When rubidium calcium hafnium oxide (Rb₂CaHfO₄) (P2/c) is calculated with DFT-r2SCAN, the conventional cell volume (Z = 2) is 256.6 Å³. We ran DFT-r2SCAN on Sc₅Au₄Al intermetallic (P4/mmm) and found that its conventional cell volume is 194.0 Å³ and its number of atoms in the cell is 10. We ran DFT-r2SCAN on MgZn4O5 (I-4) and found that its conventional cell volume is 235.9 Å³ and its number of formula units Z is 2. We ran MACE-MPA-0 (machine-learned potential) on Ni₃Zn intermetallic (Pm3̄m) and found that its conventional cell volume is 45.86 Å³, its number of formula units Z is 1 and its volume per atom is 11.47 Å³. When barium strontium cobalt phosphide (BaSrCo₄P₈) (P4/mmm) is calculated with DFT-r2SCAN, the conventional cell volume is 234.7 Å³, the number of atoms in the cell is 14 and the volume per atom is 16.76 Å³. When lanthanum rhodium indium silicide (La₃RhIn₃Si₂) (P6̄2m) is calculated with DFT-r2SCAN, the conventional cell volume is 217.6 Å³ and the number of atoms in the cell is 9. When BiMg2VO6 (Cmcm) is calculated with r²SCANh, the conventional cell volume is 526.4 Å³ and the number of formula units Z is 4. When lithia (P4₂/mnm) is calculated with PET-OMAD-S (machine-learned potential), the conventional cell volume (Z = 2) is 56.02 Å³.